First-principles data

Q: What does DFT (r2SCAN) give for Ca₆NbO₈ (Fm-3m, #225)?
A: The net magnetization is 0.0 μ_B/atom.

Q: What does DFT (r2SCAN) give for ZrFe₂Si₂ (I4/mmm, #139)?
A: The net magnetization is 0.0 μ_B/atom.

Q: What does hybrid DFT (HSE06) give for TiNbCo₄ (F-43m, #216) ((1+1) SL) (remark: doubtful)?
A: The net magnetization is 0.7 μ_B/atom.

Task: estimate the DFT (r2SCAN) result for Mn₄CoPd₃ (Im-3m, #229).
Answer: net magnetization 2.3 μ_B/atom

Task: estimate the DFT (r2SCAN) result for ScPb₃ (Pm-3m, #221).
Answer: net magnetization 0.0 μ_B/atom

Q: What does optB86b-vdW give for K2EuSiSe5 (P21/c) (remark: in its own antiferromagnetic order)?
A: The net magnetization is 0.0 μ_B/atom.

Task: estimate the r²SCAN+rVV10 result for NiHf₂GeTe₅ (P-3m1, #164).
Answer: net magnetization 0.0 μ_B/atom

Q: What does r²SCAN+D4 give for β-GaSe (P6₃/mmc, #194)?
A: The net magnetization is 0.0 μ_B/atom.

Task: estimate the r²SCAN+rVV10 result for Sr₃Cd₂Sb₂F₄ (I4/mmm, #139).
Answer: net magnetization 0.0 μ_B/atom

Q: What does r²SCAN+rVV10 give for TaFe2As3 (Amm2)?
A: The net magnetization is 0.0 μ_B/atom.

Q: What does DFT (r2SCAN) give for Ba2LuNpO6 (Fm-3m)?
A: The net magnetization is 0.0 μ_B/atom.

Task: estimate the TM result for Pb₂Cr₃As₂O₂ (I-4m2, #119) ((001) biaxial strain, ε = -2%).
Answer: net magnetization 0.4 μ_B/atom

Q: What does r²SCAN+rVV10 give for AgBi2GaO5 (Pcca)?
A: The net magnetization is 0.0 μ_B/atom.

Q: What does DFT (r2SCAN) give for Lu2Co7 (R-3m)?
A: The net magnetization is 1.2 μ_B/atom.

Q: What does r²SCAN+U give for AgFe₄F₁₄ (C2/c, #15)?
A: The net magnetization is 0.0 μ_B/atom.

Q: What does LDA (VWN) give for L12 PuPd₃ (Pm-3m, #221) (remark: not the ground state)?
A: The net magnetization is 0.0 μ_B/atom.

Task: estimate the hybrid DFT (HSE06) result for HfSnO3 (R-3).
Answer: net magnetization 0.0 μ_B/atom

Q: What does PBEsol+SOC give for Co₇Ge (Fm-3m, #225)?
A: The net magnetization is 1.2 μ_B/atom.

Q: What does DFT (r2SCAN) give for ScTi₃Ga₃ (P6₃/m, #176)?
A: The net magnetization is 0.0 μ_B/atom.

Q: What does DFT (r2SCAN) give for ScVRu (Cmcm, #63)?
A: The net magnetization is 0.0 μ_B/atom.

Task: estimate the DFT (r2SCAN) result for La₃Zn₂ (I4/mmm, #139).
Answer: net magnetization 0.1 μ_B/atom

Q: What does DFT (r2SCAN) give for WIr₈Tl (I4/mmm, #139)?
A: The net magnetization is 0.0 μ_B/atom.

Task: estimate the DFT (r2SCAN) result for Sc₂W (P-3, #147) (remark: the magnetic order is undecided).
Answer: net magnetization 0.0 μ_B/atom

Task: estimate the DFT (r2SCAN) result for CrFe₂Co (P4/mmm, #123).
Answer: net magnetization 0.7 μ_B/atom